Simulation summary

Task: estimate the PBEsol result for the (101) surface of Ca5PdAg4 (space group P4/mmm) (7.1 Å film).
Answer: surface energy 0.80 J/m²

Task: estimate the r2SCAN result for ZrRhIrCu (space group Pmmm).
Answer: unscreened plasma energy of free electrons 4.45 eV, least unscreened plasma energy over polarisations 3.57 eV, lowest plasmon 13.33 eV, sunlight absorbed by an opaque piece 42 %, daylight through a 10 nm film 12 % and width of hyperbolic range 0.00 eV

Q: What does r2SCAN give for TiMn2Ga5 (space group I4/mmm)?
A: The elastic constant C13 is 51.57 GPa, the elastic constant C33 is 189.2 GPa, the elastic constant C44 is 73.37 GPa, the largest spin moment on one atom is 3.203 μB, the Poisson's ratio (Hill average) is 0.200 and the longitudinal speed of sound in a polycrystal is 5.180 km/s.

Q: What does r2SCAN give for HfZrIr2 (space group Cmcm)?
A: The field gradient Vzz (Zr) is 3.31 ×10²¹ V/m² and the field gradient's asymmetry (Zr) is 0.37.

Q: What does r2SCAN give for Mn2CrGa (space group P4/mmm)?
A: The field gradient Vzz (Mn) is -1.59 ×10²¹ V/m², the field gradient's asymmetry (Mn) is 0.00, the quadrupole coupling size (Mn) is 12.7 MHz, the highest NQR line (Mn) is 3.80 MHz, the field gradient Vzz (Cr) is -0.58 ×10²¹ V/m² and the field gradient's asymmetry (Cr) is 0.00.

Q: What does r2SCAN give for Nb4SeS (space group Imma) (remark: doubtful: it includes the strain energy of another functional's geometry)?
A: The formation energy is -0.69 eV per atom.

Q: What does r2SCAN + SOC give for electrons in BiIrSe (space group P213) (remark: The undoped crystal's own electrons and holes change the coefficient by 10 μV/K or more up to 10¹⁸ per cm³ at 600 K and up to 10¹⁹ at 900 K, and the second set's often at heavier doping and lower temperature too. Those values hang on the gap, and on giving electrons and holes the same relaxation time. r2SCAN usually makes a gap too narrow. HSE06 gives these bands a gap of 1.00 eV)?
A: The Seebeck coefficient at 300 K (doping 1e+18 per cm³) is -511 μV/K, the Seebeck coefficient at 300 K (doping 1e+19 per cm³) is -316 μV/K, the Seebeck coefficient at 300 K (doping 1e+20 per cm³) is -144 μV/K and the Seebeck coefficient at 300 K (doping 1e+21 per cm³) is -61 μV/K.

Task: estimate the r2SCAN result for MgCu4P2 (space group P42/mnm) (remark: without LO-TO splitting).
Answer: highest zone-center phonon 368 cm⁻¹

Task: estimate the r2SCAN+rVV10 with HSE06 band edges result for MgI2(0001)/SnSe(100) [Pnma].
Answer: valence offset (film less substrate) -2.02 eV and conduction offset (film less substrate) 1.13 eV

Q: What does PBEsol give for MgScRhPt (space group F-43m)?
A: The volume is 15.8 Å³ per atom.

Q: What does r2SCAN+rVV10 give for Ta2O5-TiO2-GeO2-HfO2 glass (28.4 mol% TiO2, 27 mol% GeO2 and 9.5 mol% HfO2, balance Ta2O5) (remark: a learned potential made the glass; this method failed its lab check; its conductivities tend to be low)?
A: The Allen-Feldman thermal conductivity at 300 K is 0.690 W/(m K) and the thermal diffusivity at 300 K is 0.311 mm²/s.

Q: What does r2SCAN give for Ba2PtAuAl4 (space group Amm2)?
A: The permittivity at 633 nm (ε1) is -2.6 and the permittivity at 633 nm (ε2) is 12.